Computed values

Task: estimate the r2SCAN+rVV10 result for ScNbCo2Bi2 (I-42d).
Answer: magnetic moment per atom 0.00 μB per atom

Q: What does DFT-r2SCAN give for Be4In3Al5S16 (Pm)?
A: The magnetic moment per atom is 0.00 μB per atom.

Task: estimate the r2SCAN+U result for Na3FeOCl4 (P2_1/m).
Answer: magnetic moment per atom 0.00 μB per atom

Q: What does DFT-r2SCAN give for Fe3Al2Cr3O12 (R3)?
A: The magnetic moment per atom is 0.40 μB per atom.

Q: What does DFT-PBE give for LuAsS (Pnma)?
A: The magnetic moment per atom is 0.00 μB per atom.

Task: estimate the DFT-r2SCAN result for SrCa3Sn2 (I-42d).
Answer: magnetic moment per atom 0.00 μB per atom

Q: What does r2SCAN+rVV10 give for Rb2Ge5S11 (P1)?
A: The magnetic moment per atom is 0.00 μB per atom.

Task: estimate the r2SCAN+rVV10 result for Ti7C3O5 (P3m1) (remark: the magnetic order is undecided).
Answer: magnetic moment per atom 0.05 μB per atom